Simulation summary

Nb3Au2 (I4/mmm), +3% uniaxial strain along [100], other dimensions held / r2SCAN / mean distance to the nearest neighbour: 2.874 Å / shortest distance from Au to its first shell of neighbours: 2.871 Å / longest distance from Au to its first shell of neighbours: 3.504 Å
Y<sub>4</sub>PtSe<sub>3</sub> (Cmmm) / r2SCAN / states at the Fermi level per eV per atom of its element (Y 4d): 0.77 / states at the Fermi level per eV per atom of its element (Pt 5d): 0.11 / states at the Fermi level per eV per atom of its element (Se 4p): 0.081
CrP<sub>2</sub> (C2/m), conduction-band electrons / HSE06 with spin–orbit coupling / Seebeck coefficient at 300 K (doping 1e+18 per cm³): 16 μV/K / Seebeck coefficient at 300 K (doping 1e+19 per cm³): 16 μV/K / Seebeck coefficient at 300 K (doping 1e+20 per cm³): 16 μV/K / Seebeck coefficient at 300 K (doping 1e+21 per cm³): 7 μV/K
CaIn<sub>2</sub>As<sub>2</sub> (P6<sub>3</sub>/mmc) / r2SCAN+rVV10 / electron mass (in the ab plane): 0.11 m_e / electron mass (along c): 0.051 m_e
TbNi₂P₂ (I4/mmm) / mBEEF (remark: doubtful: it includes the strain energy of another functional's geometry) / energy of formation: -1.0 eV per atom
Pb<sub>2</sub>PoS (R-3m) / r2SCAN+rVV10 / calculated band gap: 0.6 eV
Hf<sub>3</sub>ZrO<sub>8</sub> (P-1), conduction-band electrons / r2SCAN with spin–orbit coupling / Seebeck coefficient at 600 K (doping 1e+18 per cm³): -689 μV/K / Seebeck coefficient at 600 K (doping 1e+19 per cm³): -491 μV/K / Seebeck coefficient at 600 K (doping 1e+20 per cm³): -296 μV/K / Seebeck coefficient at 600 K (doping 1e+21 per cm³): -123 μV/K
ScInS3 (Cmc21), Zr on Sc's site, in the growth that favours it most / r2SCAN+rVV10 with HSE06 band edges / formation energy with Fermi level in mid gap: 0.16 eV
tetragonal spinel CuCr<sub>2</sub>O<sub>4</sub> / r2SCAN+U / hole mass (in the ab plane): 2.8 m_e / hole mass (along c): 6.5 m_e
Ti<sub>3</sub>TaNb<sub>2</sub>W<sub>3</sub>Al<sub>3</sub> (Imm2) / PBEsol / elastic Debye temperature: 325.2 K
Bi<sub>2</sub>Si<sub>2</sub>O<sub>7</sub> (C2/m), H<sub>i</sub>, under the most favorable growth conditions for the defect / r2SCAN with HSE06 band edges (remark: further charges may be stable) / formation energy with Fermi level in mid gap: 0.22 eV
Sr3Bi2Se6 (R-3m), +1.2% uniaxial strain along [1-100] / HSE06+D3(BJ) / calculated smallest direct gap: 1.225 eV
Sr2CdZnO2S2 (P3m1) / r2SCAN (remark: without LO-TO splitting) / top optical phonon: 600 cm⁻¹
a-SnO<sub>2</sub>-Ga<sub>2</sub>O<sub>3</sub>-SiO<sub>2</sub> (17.8 mol% SiO<sub>2</sub> and 11.1 mol% Ga<sub>2</sub>O<sub>3</sub>, balance SnO<sub>2</sub>) / r2SCAN+rVV10 (remark: a learned potential made the glass) / harmonic heat capacity (500 K): 0.505 J/(g K) / harmonic heat capacity (600 K): 0.525 J/(g K)
GdY<sub>2</sub>Cu<sub>3</sub>In<sub>3</sub> (Amm2) / r2SCAN / calculated band gap: 0.0 eV
Ba<sub>2</sub>CuSi (Amm2) / r2SCAN / volume: 31 Å³ per atom